Simulation summary

[PBEsol+DMFT at 600 K with a fixed double counting] LaNi4Si [Cmmm], double counting: fixed, kelvin: 600: share of the density of states projected onto magnetic ions at the poorer gap edge in dynamical mean-field theory (0 if there is no gap or a wide band sets it) = 0.0 %
[PBEsol+DMFT at 600 K with a fixed double counting] manganese(III) oxide [R-3], double counting: fixed, kelvin: 600: share of the density of states projected onto magnetic ions at the poorer gap edge in dynamical mean-field theory (0 if there is no gap or a wide band sets it) = 0.0 %
[PBEsol+DMFT at 600 K with a fixed double counting] LaFeSi [P4/nmm], double counting: fixed, kelvin: 600: share of the density of states projected onto magnetic ions at the poorer gap edge in dynamical mean-field theory (0 if there is no gap or a wide band sets it) = 0.0 %
[PBEsol+DMFT at 600 K with U = 7 eV and a fixed double counting] Co5Pt4H [I-4m2], u: 7.0, double counting: fixed, kelvin: 600: share of the density of states projected onto magnetic ions at the poorer gap edge in dynamical mean-field theory (0 if there is no gap or a wide band sets it) = 0.0 %
[PBEsol+DMFT at 600 K with U = 12 eV] Li2CoO3 [C2/m], u: 12.0, double counting: following, kelvin: 600: share of the density of states projected onto magnetic ions at the poorer gap edge in dynamical mean-field theory (0 if there is no gap or a wide band sets it) = 75 %
[PBEsol+DMFT at 1200 K with a fixed double counting] LiMnNiSi [F-43m], double counting: fixed, kelvin: 1200: share of the density of states projected onto magnetic ions at the poorer gap edge in dynamical mean-field theory (0 if there is no gap or a wide band sets it) = 0.0 %
[PBEsol+DMFT at 600 K with a fixed double counting] Mn3IrC [Pm-3m], double counting: fixed, kelvin: 600: share of the density of states projected onto magnetic ions at the poorer gap edge in dynamical mean-field theory (0 if there is no gap or a wide band sets it) = 0.0 %